Nb<sub>3</sub>Sr<sub>2</sub>CsO<sub>10</sub> [P4/mmm] was studied in SevenNet-l3i5 (machine-learned potential), where its unit cell volume (Z = 1) equals 251.0 Å³.
Within r²SCAN+rVV10, PbPdCl<sub>6</sub> [R-3m] is found to have a unit cell volume (hexagonal axes) of 611.4 Å³ and a number of atoms in the cell of 24.
Within PBEsol, V<sub>2</sub>InAgO<sub>6</sub> [P4/mmm] is found to have a unit cell volume of 106.7 Å³ and a number of atoms in the cell of 10.
Mg2ZrZn6 [P6/mmm] was studied in vdW-DF, where its unit cell volume (Z = 1) equals 155.9 Å³.
ZrSiC<sub>2</sub> [R3m] was studied in PET-MAD-S 1.6 (machine-learned potential), where its unit cell volume (hexagonal axes, Z = 3) equals 160.8 Å³.
Within LDA, Sn<sub>4</sub>S<sub>4</sub>Se<sub>3</sub>Te [P3m1] is found to have a unit cell volume (12 atoms) of 284.7 Å³.
In2GaP3 [Imm2] was studied in PBE, where its unit cell volume (Z = 2) equals 296.2 Å³ and its volume per atom equals 24.68 Å³.
Within rev-vdW-DF2, AuAlS2 [P42/m] is found to have a unit cell volume (8 atoms) of 201.5 Å³.
Ga<sub>6</sub>InNbSb<sub>8</sub> [F-43m] was studied in r²SCAN+rVV10, where its unit cell volume equals 1908 Å³ and its number of atoms in the cell equals 64.
BaZrB<sub>2</sub>O<sub>6</sub> [R-3c] was studied in r2SCAN, where its unit cell volume (hexagonal axes) equals 789.0 Å³, its number of atoms in the cell equals 60 and its volume per atom equals 13.15 Å³.
AlZn3 [R-3m] was studied in vdW-DF-cx, where its unit cell volume (hexagonal axes) equals 180.2 Å³, its number of atoms in the cell equals 12 and its volume per atom equals 15.02 Å³.
Within PBEsol, Sn<sub>2</sub>Pd<sub>4</sub>Mg<sub>3</sub> [P-3m1] is found to have a unit cell volume of 151.5 Å³ and a number of atoms in the cell of 9.
Within r²SCANh, tetragonal double perovskite GaSr<sub>2</sub>SbO<sub>6</sub> is found to have a unit cell volume (20 atoms) of 241.6 Å³ and a volume per atom of 12.08 Å³.
Within r2SCAN, RhCr<sub>2</sub> [Fd-3m] is found to have a unit cell volume (Z = 8) of 289.7 Å³.
CdMg<sub>5</sub>S<sub>2</sub>Se<sub>2</sub>Te<sub>2</sub> [P1] was studied in PBEsol, where its unit cell volume (12 atoms) equals 327.4 Å³ and its volume per atom equals 27.28 Å³.
CrMoC [Pna2<sub>1</sub>] was studied in r2SCAN, where its unit cell volume (12 atoms) equals 136.8 Å³ and its volume per atom equals 11.40 Å³.